{"formula": "monoclinic Rb2Er2PaTe6", "sg": "C2/m", "xc": "r2SCAN+rVV10", "remark": "4f levels left out", "energy above the convex hull [meV per atom]": 5, "density [g/cm^3]": 5.76, "μ_net without 4f moments [μB per formula unit]": 1}
{"formula": "orthorhombic SrCuS2", "sg": "Cmcm", "xc": "r²SCAN", "modulus of rigidity [GPa]": 23.9, "Young's modulus E [GPa]": 62.2, "Poisson's ratio": 0.30, "density [g/cm^3]": 3.88, "bulk modulus of elasticity [GPa]": 47.8, "universal elastic anisotropy index": 2.9}
{"formula": "monoclinic Rb2YBiSe4", "sg": "P2/m", "case": "temp. 300 K", "xc": "r2SCAN+rVV10", "median free path ℓ of the phonons that carry heat [nm]": 17, "median speed of heat-carrying phonons [km s⁻¹]": 1.7, "median phonon scattering time for heat-carrying modes [ps]": 9.4}
{"formula": "Y2Al3Si", "sg": "Pmm2", "case": "(111) surface", "xc": "r²SCAN", "E_ads(Cl) from r2SCAN [eV]": -2.274}
{"formula": "orthorhombic Ni2PdSi", "sg": "Cmcm", "xc": "r²SCAN", "Fermi-level density of states [per eV per atom]": 0.51}
{"formula": "tetragonal Mn3PdGa8", "sg": "P4/mmm", "xc": "r²SCAN", "formation enthalpy [eV per atom]": -0.20}
{"formula": "orthorhombic Ba3Sr4O7", "sg": "Immm", "xc": "LMBJ", "theoretical band gap E_g [eV]": 4.10}
{"formula": "monoclinic ZnP2S6", "sg": "C2/c", "case": "S vacancy defect, site (0.13, 0.29, 0.1), multiplicity 8, Wyckoff letter f", "xc": "r2SCAN with HSE06 band edges", "remark": "further charges may be stable", "ZPL of the conduction-band-to-defect transition (initial charge state +2) [eV]": 1.78, "relaxation energy E_rel (electron capture, initial charge +2) [eV]": 0.82, "mean phonon energy ħω for electron capture at q = +2 [meV]": 26, "lower bound on the Huang–Rhys factor S for electron capture in charge state +2": 31.5, "classical electron capture barrier for charge state +2 [eV]": 0.28, "PL peak position for radiative electron capture by the +2 charge state [eV]": 0.96}
{"formula": "MnPt3Sb8", "sg": "R-3", "xc": "r²SCAN", "number of electrons in occupied 5p states per Sb atom": 3.3, "DOS-weighted average of E − E_F over occupied Sb 5p states [eV]": -3.12}
{"formula": "rhombohedral Ra2BaIrO6", "sg": "R-3", "xc": "r²SCAN", "energy required to liberate one O2 molecule [eV per molecule]": 4.14, "mass loss as O2 in the first decomposition step [%]": 4.6}
{"formula": "orthorhombic Au2Ag7InSn2", "sg": "Amm2", "case": "neutral Ag on the Au site, 36 atoms per supercell", "xc": "GGA-PBEsol", "density of states within about 0.4 eV of the Fermi energy [states/eV per atom]": 0.305}
{"formula": "orthorhombic Ti6RuRh5", "sg": "Immm", "xc": "r²SCAN", "reflectivity (450 nm) [%]": 49, "reflectivity (550 nm) [%]": 45, "reflectivity (633 nm) [%]": 45, "reflectivity (650 nm) [%]": 45}
{"formula": "monoclinic HfZrNiAs", "sg": "P21/m", "xc": "r²SCAN", "number of electrons in occupied 5d states per Hf atom": 3.1, "DOS-weighted average of E − E_F over occupied Hf 5d states [eV]": -2.34, "number of electrons in occupied 4d states per Zr atom": 3.2, "DOS-weighted average of E − E_F over occupied Zr 4d states [eV]": -2.15, "number of electrons in occupied 3d states per Ni atom": 8.8, "DOS-weighted average of E − E_F over occupied Ni 3d states [eV]": -2.40}
{"formula": "monoclinic CaPt8P2", "sg": "C2/m", "xc": "r²SCAN", "⟨ε_2^inter⟩ (800–2500 nm)": 44}
{"formula": "monoclinic C10H16Cl6", "sg": "C2/c", "xc": "r2SCAN+rVV10", "stiffness matrix element C44 [GPa]": 3.3, "stiffness matrix element C55 [GPa]": 4.2, "stiffness matrix element C66 [GPa]": 5.8, "stiffness matrix element C15 [GPa]": 2.1, "stiffness matrix element C25 [GPa]": 1.2, "stiffness matrix element C35 [GPa]": -4.6}
{"formula": "monoclinic Pb6PoSe5", "sg": "C2/m", "xc": "r2SCAN+rVV10", "energy above the convex hull [meV per atom]": 19, "cohesive energy per atom [eV per atom]": 3.48, "density [g/cm^3]": 8.48, "formation energy E_f calculated with spin–orbit coupling (SOC) [eV per atom]": -0.485}
{"formula": "orthorhombic Al2B4N3As3", "sg": "Amm2", "xc": "r²SCAN", "remark": "doubtful: it includes the strain energy of another functional's geometry", "formation enthalpy [eV per atom]": -0.20}
{"formula": "orthorhombic LiInTeS4", "sg": "Imma", "xc": "r2SCAN shifted to the HSE06 gap", "theoretical offset of the absorption onset above the band gap [eV]": 0.54, "direct absorption onset at α = 10 μm⁻¹ [eV]": 2.36, "direct-transition absorption coefficient α(589 nm) [per μm]": 4.8, "ideal solar cell efficiency η (thickness L = 0.5 μm, direct absorption) [%]": 16.7}
{"formula": "rhombohedral Y3Pd2", "sg": "R-3", "xc": "r²SCAN", "number of electrons per f.u. not assigned to any atom": 0.04}
{"formula": "double perovskite strontium copper tungstate", "xc": "r2SCAN shifted to the HSE06 gap", "direct absorption onset at α = 1 μm⁻¹ [eV]": 3.75, "theoretical offset of the absorption onset above the band gap [eV]": 0.06, "direct absorption onset at α = 10 μm⁻¹ [eV]": 4.33, "direct-transition absorption coefficient α(589 nm) [per μm]": 0.00, "ideal solar cell efficiency η (thickness L = 0.5 μm, direct absorption) [%]": 0.4}
{"formula": "tetragonal La3RuZn2", "sg": "P4/mmm", "xc": "DFT-LDA", "theoretical band gap E_g [eV]": 0.00}
{"formula": "orthorhombic ScRhCuAu", "sg": "Pmmm", "xc": "r²SCAN", "volume per atom [Å3/atom]": 15.2}
{"formula": "rhombohedral Ti4Rh3", "sg": "R-3", "xc": "r²SCAN", "spin polarization P of the electric current (P < 0 for minority spin) [%]": 0.00, "ω_p,min over all directions [eV]": 2.61, "free-carrier plasma frequency along the direction where it is highest [eV]": 3.36, "resistivity × mean free path (ρλ) [10⁻¹⁶ Ω m²]": 15.2, "ρλ along the best axis [10⁻¹⁶ Ω m²]": 11.8, "worst-axis ρλ product [10⁻¹⁶ Ω m²]": 17.9}
{"formula": "hexagonal Y3NiAl3Ge2", "sg": "P-62m", "xc": "r²SCAN", "plasma frequency along the a axis [eV]": 3.4, "plasma frequency ω_p along c [eV]": 2.8}
{"formula": "tetragonal NbVGa2", "sg": "P4/mmm", "xc": "r²SCAN", "reflectivity (450 nm) [%]": 44, "reflectivity (550 nm) [%]": 51, "reflectivity (633 nm) [%]": 61, "reflectivity (650 nm) [%]": 62}
{"formula": "(101) tetragonal MgCu2Zn4 surface", "sg": "I4/mmm", "case": "thickness t = 7.7 Å", "xc": "PBEsol+D3(BJ)", "density of states within about 0.2 eV of the Fermi energy [states/eV per atom]": 0.369}
{"formula": "MgO(100) (Fm-3m)/KF(100) (Fm-3m) stack", "xc": "r2SCAN+rVV10 with HSE06 band edges", "valence band offset E_v(MgO) − E_v(KF) [eV]": 2.85, "conduction band offset E_c(MgO) − E_c(KF) [eV]": 1.14}
{"formula": "monoclinic Ta2CrFeRu2", "sg": "C2/m", "case": "ε_[100] = +4.5%, uniaxial", "xc": "r²SCAN", "remark": "doubtful", "net magnetization [Bohr magnetons per atom]": 0.12}
{"formula": "Gd5In3O", "sg": "I4/mcm", "xc": "r²SCAN", "rms atomic displacement of gadolinium per Cartesian direction at 298 K [Å]": 0.101, "rms atomic displacement of indium per Cartesian direction at 298 K [Å]": 0.097, "rms atomic displacement of oxygen per Cartesian direction at 298 K [Å]": 0.095}
{"formula": "BeSnAsP", "sg": "Cc", "case": "(10-1) surface", "xc": "r²SCAN", "surface energy γ [J m⁻²]": 0.95}
{"formula": "K2PbUBr8", "sg": "P2/m", "xc": "r2SCAN+U", "number of electrons in occupied 3p states per K atom": 6.0, "occupied K 3p band centre relative to the VBM [eV]": -12.37, "number of electrons in occupied 6s states per Pb atom": 2.0, "occupied Pb 6s band centre relative to the VBM [eV]": -6.69, "number of electrons in occupied 6p states per Pb atom": 1.3, "number of electrons in occupied 6d states per U atom": 2.2}
{"formula": "trigonal Pa2PuO6", "sg": "P-3m1", "xc": "r²SCAN", "magnetic polarization J [T]": 0.57, "spin polarisation P(E_F) [%]": 100}